Calculated properties

A (101) slab of Ca1 Ge2 Ir2 (space group I4/mmm, No. 139) (outermost layer half a plane of Ca, subsurface Ir) was studied in r²SCAN, where its isotropic surface stress f (tensile positive) equals 0.1 N/m.
A (100) slab of orthorhombic Ni₃Sn₂ (outermost layer Sn, subsurface NiSn) was studied in r²SCAN, where its isotropic surface stress f (tensile positive) equals 2.0 N/m.